Calculated properties

With r²SCAN, we obtain for RbY(SeO₃)Cl₂ (P1̄) a modulus of elasticity in shear of 13.2 GPa, an E-modulus of 34.4 GPa, a Poisson's ratio of 0.30, a density of 3.19 g cm⁻³, a bulk modulus (K) of 23.0 GPa and a universal elastic anisotropy index of 5.5.
With r²SCAN+rVV10, we obtain for SrAg₂SnSe₂S₂ (C2) a modulus of elasticity in shear of 15.0 GPa, an E-modulus of 40.4 GPa, a Poisson's ratio of 0.35, a density of 5.36 g cm⁻³, a bulk modulus (K) of 41.0 GPa and a universal elastic anisotropy index of 0.59.
Calculations on ordered Li₂Hg₀.₅Cd₁.₅S₃ (P4₂cm) with r²SCAN+rVV10 yield a modulus of elasticity in shear of 20 GPa and an E-modulus of 52 GPa.
Calculations on ordered Cs₁.₅K₀.₅TeO₄ (P3̄m1) with r²SCAN yield a modulus of elasticity in shear of 12.3 GPa, an E-modulus of 31.3 GPa, a Poisson's ratio of 0.27, a density of 4.35 g cm⁻³, a bulk modulus (K) of 22.7 GPa and a universal elastic anisotropy index of 0.54.
Calculations on Co3O2(BO3) (Pbam) with r²SCAN+U yield a modulus of elasticity in shear of 77 GPa and an E-modulus of 204 GPa.
With r²SCAN, we obtain for L12 Pt₃Sn a modulus of elasticity in shear of 64 GPa and an E-modulus of 176 GPa.
Calculations on TaVO₅ (Pnma) with r²SCAN yield a modulus of elasticity in shear of 47.6 GPa, an E-modulus of 127 GPa, a Poisson's ratio of 0.33, a density of 4.50 g cm⁻³, a bulk modulus (K) of 123 GPa and a universal elastic anisotropy index of 0.28.
With r²SCAN, we obtain for SrRu₂O₈ (R3̄) a modulus of elasticity in shear of 13.7 GPa, an E-modulus of 34.5 GPa, a Poisson's ratio of 0.26, a density of 3.97 g cm⁻³, a bulk modulus (K) of 24.1 GPa and a universal elastic anisotropy index of 4.3.
Calculations on Ta₂BAs (P6₃/mmc) with r²SCAN yield a modulus of elasticity in shear of 148 GPa, an E-modulus of 361 GPa, a Poisson's ratio of 0.22, a density of 12.6 g cm⁻³, a bulk modulus (K) of 215 GPa and a universal elastic anisotropy index of 0.41.
With r²SCAN, we obtain for La₆Al₃S₁₄ (P3) a modulus of elasticity in shear of 27.2 GPa, an E-modulus of 71.2 GPa, a Poisson's ratio of 0.31, a density of 4.19 g cm⁻³, a bulk modulus (K) of 60.9 GPa and a universal elastic anisotropy index of 0.30.
With r²SCAN, we obtain for K₃Ta₂TcO₈F (Cmcm) a modulus of elasticity in shear of 88 GPa and an E-modulus of 221 GPa.
With r²SCAN, we obtain for Cs₂RbSrSiS₄I (P2₁/c) a modulus of elasticity in shear of 9 GPa and an E-modulus of 23 GPa.